Computed values

In experiments on Bi12GeO20 (I23), the band gap is 3.25 eV (photoconductivity). According to HSEsol, sillenite Bi₁₂GeO₂₀ has a theoretical band gap Eg of 3.57 eV. At the PBEsol+SOC level, CoFeReGe [F4̄3m, no. 216] shows a theoretical band gap Eg of 0.00 eV. At the r2SCAN level, Ti3Ir2Ge3 [P-62m] shows a theoretical band gap Eg of 0.00 eV. At the HSE06 level, SnAu₆Mg [P4/mmm, no. 123] shows a theoretical band gap Eg of 0.00 eV. According to HSE06, Nb₂NdPrO₈ [I4̄, no. 82] (remark: 4f levels left out) has a theoretical band gap Eg of 5.67 eV. According to HSE06, InLiNaF₅ [C2/c, no. 15] has a theoretical band gap Eg of 7.27 eV. When unstrained Al2O3 (α, R-3c) is measured, the band gap is 8.7 eV (single crystal). According to N12-SX, Al₂O₃ [R3m, no. 160] (ε_biax = -1.5% in the (0001) plane) has a theoretical band gap Eg of 6.91 eV. According to HSE06, Sn₂PdSc₂ [C2/m, no. 12] has a theoretical band gap Eg of 0.00 eV. At the GW (G₀W₀@r2SCAN) level, ilmenite-type ZnGeO₃ [R3̄, no. 148] shows a theoretical band gap Eg of 4.75 eV. According to r2SCAN+rVV10, PbTi₂O₂ [I4/mmm, no. 139] has a theoretical band gap Eg of 0.00 eV. According to B3LYP, CdGa4P4Se [Cm] has a theoretical band gap Eg of 2.39 eV. As measured, Bi2GeO5 (orthorhombic, Cmc21) has an optical gap of 3.35 eV (powder, nanostructure, from absorption edge near 370 nm, nanosheet microflowers, UV-vis diffuse reflectance). According to GW (G₀W₀@r2SCAN), Bi₂GeO₅ [Cmc2₁, no. 36] has a theoretical band gap Eg of 4.15 eV.